In0.5Ga0.5P on GaAs(001) with Cu incorporated interstitially at the interface, 1.56 x 10^14 cm^-2; r²SCAN; interfacial segregation energy relative to bulk GaAs -0.22 eV; interfacial segregation energy relative to bulk In0.5Ga0.5P 0.02 eV; partitioning energy (bulk In0.5Ga0.5P minus bulk GaAs) -0.24 eV
zincblende Si0.5Ge0.5 (F-43m), fluorine-tin pair (F_{i}–Sn_{Ge}), ordered alloy structure; HSE06 (remark: shallow levels aren't counted); maximum stable defect charge q 1 e; lowest stable charge state q_min -1 e
FeGe3La (I4mm); r²SCAN; wavelength of the dip in R(λ) 400 nm; minimum reflectance of the dip 48 %
MgRh3Y2 (P-3m1); r²SCAN; ħω_p (intraband, unscreened) 4.41 eV; unscreened plasma energy (minimum over polarisation directions) 4.18 eV; lowest plasmon energy 12.01 eV; −ε1/ε2 at 633 nm 0.56; solar absorptance of an opaque sample 39 %; luminous transmittance T_lum for a 10 nm thin film 38 %
Cu5AlP (P4/mmm); r²SCAN; product of resistivity and electron mean free path along the least favourable axis 10.6 ×10⁻¹⁶ Ω m²
ClO4PrS (P21/c); r²SCAN; first-neighbor distance r(S–O) 1.45 Å; first-neighbor distance r(Pr–O) 2.43 Å; first-neighbor distance r(Pr–Cl) 2.90 Å
CdIn4P4S (R3m), (11-20) surface; r²SCAN; surface ionization potential 5.48 eV
O6PuRbU (C2/m); r²SCAN; local magnetic moment on Pu 2.74 μ_B
double perovskite DyNbO6Sr2, interstitial hydrogen atom; HSE06 (remark: 4f levels left out); trap level Et − Ev (+/−) 4.21 eV; trap depth Ec − Et (+/−) 0.66 eV
Ta2P3 (P-6m2); HISS+SOC; density of electronic states g(E) within roughly 0.2 eV on either side of the Fermi level 0.428 states/eV per atom
Br3Cl3GdK3 (R3); r2SCAN+rVV10 shifted to the HSE06 gap; E_onset (direct absorption, α = 1/μm) 6.05 eV; calculated onset energy in excess of the band gap Eg 0.06 eV; E_onset (direct absorption, α = 10/μm) 7.23 eV; direct optical absorption coefficient α at λ = 589 nm 0.00 per μm; ideal solar cell efficiency for a 0.5 μm thick absorber with direct absorption only 0.0 %
BaAu2O2 (I41/amd); r²SCAN; band center of the strongest IR absorption 515 cm-1; intensity of the strongest IR band 750 km/mol; total infrared intensity 1912 km/mol; frequency of the highest polar LO mode 581 cm-1
B2S4Sr (Cccm); r²SCAN; energy above the ground-state hull 0.0 meV atom⁻¹; crystal binding energy relative to isolated atoms 4.81 eV atom⁻¹; mass density 2.87 g/cm3
Ag2BaMg2 (I4/mmm); r²SCAN; hyperbolic bandwidth 0.00 eV; average interband ε₂ between 800 and 2500 nm 43
ZnSnSb2 (I-42d), Zn vacancy, in the growth that favours it most; r2SCAN+rVV10 with HSE06 band edges (remark: further charges may be stable); energy of defect formation with the Fermi level at the gap centre 0.97 eV
BiTe5Y5 (C2/m); r2SCAN+rVV10; Vzz(Bi) 4.32 ×10²¹ V/m²; Bi quadrupolar asymmetry parameter ηQ 0.12; magnitude of the Bi quadrupole coupling constant 44.0 MHz; position of the highest-frequency peak in the bismuth NQR spectrum 7.33 MHz
Li3Se4V (P-43m); HSE06 with independent particles; ion-clamped IPA dielectric constant computed on HSE06 bands 4.54; HSE06 absorption coefficient at 193 nm 62.59 per μm
AsORuU (P4/nmm); r²SCAN; formation enthalpy -1.81 eV atom⁻¹
ordered Sc2Al0.75In0.25Se (R-3m); r²SCAN; cell volume per atom 21.5 Å³ per atom
La3Si5 (Cmcm); r²SCAN (remark: metallic, and in good metals electrons carry most of the heat); K/μ 1.75; longitudinal elastic wave velocity (vl) 5.19 km s⁻¹; transverse acoustic velocity 2.95 km s⁻¹; average elastic wave velocity vm 3.28 km s⁻¹; Debye temperature 346 K; minimum lattice thermal conductivity κ_min 0.77 W/m-K
Bi2Se3Sn2Te2 (P-3m1); HSE06+D3; magnetic moment 0.00 μB per atom
LaO16V4Y3 (C222), T = 600 K; r²SCAN; a-axis κph within one 100 nm crystallite 3.4 W/m-K; single-grain lattice thermal conductivity κl (b axis, 100 nm grain) 2.4 W/m-K; single-grain lattice thermal conductivity κl (c axis, 100 nm grain) 2.4 W/m-K
Sc3Zr8 (C2/m); r²SCAN; product of resistivity and electron mean free path along the least favourable axis 15.0 ×10⁻¹⁶ Ω m²
InNi4U (F-43m); r²SCAN; mass density 11.4 g/cm3
Na3AgO2 (110) with a TiN (100) overlayer; r2SCAN+rVV10 (remark: this method failed a lab check: work of separation); interface separation energy 1.18 J/m²
Ba2Cr3La3O15Ti2 (Cmmm); r2SCAN+U; formation enthalpy -3.26 eV atom⁻¹
Sc5Sb (Cmmm); r²SCAN; first-neighbor distance r(Sc–Sb) 3.13 Å; shortest Sc–Sc bond length 3.13 Å
Al2W5 (R-3m); r²SCAN; density of electronic states g(E) within roughly 0.2 eV on either side of the Fermi level 0.705 states/eV per atom; shear modulus (VRH average) 81.10 GPa; Hill Young's modulus EH 217.0 GPa; stiffness matrix element C11 393.3 GPa; stiffness matrix element C12 162.4 GPa; stiffness matrix element C13 110.1 GPa
HfOTi3 (Pm-3m); PBEsol; shear elastic modulus 80 GPa; Young's modulus of elasticity 205 GPa
ordered In0.25Ga0.5Al0.25Se (P3m1), neutral aluminum antisite on the selenium site (site 3 of 8), 48-atom supercell; PBEsol+D3 (remark: doubtful: the moment doesn't fit the electron count, so bands are partly filled on this k-mesh); total magnetic moment per cell 0.750 μ_B; maximum local spin moment 0.202 μ_B
zinc hexafluoroantimonate (P-1); r2SCAN+rVV10; mean on-site force constant Φii of Zn 164 N/m; mean on-site force constant Φii of Sb 795 N/m; mean on-site force constant Φii of F 168 N/m
Fe2H3KMo2O10 (C2/m); r2SCAN+U; critical temperature for antiferromagnetic order 8.4 K; mean-field transition temperature TMF 25 K; Curie-Weiss temperature θCW -36 K; magnon band width 3.7 meV; highest magnon speed 1.4 km s⁻¹